First-principles data

* bcc elemental sodium, under +6.75% shear between [110] and [001]: r²SCAN N(E) within ~0.2 eV of E_F 0.445 states/eV per atom, mean magnitude of the group velocity on the Fermi surface 11.16 10⁵ m/s, ħω_p (directional average) 6.121 eV, directionally averaged resistivity–mean free path product 14.26 10⁻¹⁶ Ω m², E_strained − E_unstrained 2.340 meV per atom, τ 0.362 GPa [experiment: unstrained Na (Im-3m): plasma energy 5.91 eV (from optical plasma edge, core polarisation neglected)]
* MnAs2O4 (P42/mbc, tetragonal): PBEsol+DMFT at 600 K, paramagnetic largest single-axis instantaneous local moment from dynamical mean-field theory 4.85 μ_B, largest screened local moment along one axis from paramagnetic DMFT 4.8 μ_B, paramagnetic DFT+DMFT gap 3.3 eV
* β-lead difluoride: HSE06+D3 calculated energy band gap 5.7 eV [experiment: band gap 5.0 eV (cubic)]
* Ta2NbC3 (0 0 1) (I4/mmm, tetragonal), 6.7 Å thick film: GGA-PBE WF 3.6 eV
* 1T-zirconium(IV) selenide: r2SCAN with independent particles and r2SCAN's gap, at long wavelengths independent-particle birefringence Δn in the long-wavelength limit 0.662, static refractive index in the independent-particle approximation 3.28
* LaPb3 (Pm-3m, cubic), at 8 GPa: r2SCAN+D3(BJ) N(E) within ~0.2 eV of E_F 0.584 states/eV per atom
* RuPtAgTi (F-43m, cubic): PET-OMAD-S (machine-learned potential) bulk modulus B 204 GPa
* Li3Cu (Pm-3m): r²SCAN N(E) within ~0.4 eV of E_F 0.346 states/eV per atom